{"compound": "Co3Os2Ge", "space_group": "P-3m1", "method": "LDA", "magnetic moment [μB per formula unit]": 0.39}
{"compound": "tau-AlNi20B14", "method": "r²SCAN", "M_tot per f.u. [μB]": 0.00}
{"compound": "CsKTa2Si4O14", "space_group": "Amm2", "method": "r²SCAN", "M_tot per f.u. [μB]": 0.00}
{"compound": "PtNi2F8", "space_group": "C2/m", "method": "PBEsol+SOC", "remark": "not the ground state", "M_tot per f.u. [μB]": 3.98}
{"compound": "Ni2NaS2", "space_group": "Amm2", "method": "r2SCAN+rVV10", "net moment [μB/formula unit]": 0.00}
{"compound": "Ga3CoO6", "space_group": "R3", "method": "r²SCAN", "magnetic moment [μB/formula unit]": 0.00}
{"compound": "PdAcP", "space_group": "Immm", "method": "r²SCAN", "magnetic moment per formula unit [μB]": 0.00}
{"compound": "NiPO4", "space_group": "Pnma", "method": "r2SCAN+U", "magnetic moment [μB per formula unit]": 1.00}